revTPSS gives AlGa in P4/nmm a total magnetic moment per formula unit of 0.00 μB.

r2SCAN+rVV10 gives InRhSc2 in Fm-3m a total magnetic moment per formula unit of 0.00 μB.

DFT (r2SCAN) predicts that Ir3Sc2Si4 in Cmce has a total magnetic moment per formula unit of 0.00 μB.

DFT (LDA) predicts that MnPtSe4 in P-1 has a total magnetic moment per formula unit of 0.00 μB.

AM05 gives Co5Ge4Ni3 in Pmm2 (remark: another spin order may be lower) a total magnetic moment per formula unit of 0.68 μB.

r2SCAN+rVV10 gives AuCsS3U in Cmcm a total magnetic moment per formula unit of 2.00 μB.

r2SCANh predicts that B3KO9Ti2 in P63/m has a total magnetic moment per formula unit of 0.00 μB.

r2SCAN+U predicts that NiRhO4 in Cmmm has a total magnetic moment per formula unit of 0.05 μB.

DFT (r2SCAN) predicts that La2Mn3P4 in Ibam has a total magnetic moment per formula unit of 0.00 μB.

DFT (r2SCAN) gives CoNiSc in Imma a total magnetic moment per formula unit of 1.08 μB.

DFT (r2SCAN) gives AlFeW9 in R3m a total magnetic moment per formula unit of 0.00 μB.

r2SCAN+U+rVV10 gives Bi2CoO5 in Cmc21 a total magnetic moment per formula unit of 0.00 μB.

r2SCAN+rVV10 gives BiSe5Sr2Y in C2/m a total magnetic moment per formula unit of 0.00 μB.

DFT (r2SCAN) predicts that InLiO3Zn in Imm2 has a total magnetic moment per formula unit of 0.00 μB.

r2SCAN+rVV10 gives Bi2Hf2IrRh in P-4m2 a total magnetic moment per formula unit of 0.00 μB.

DFT (r2SCAN) predicts that C8MoSc15 in P3m1 has a total magnetic moment per formula unit of 1.67 μB.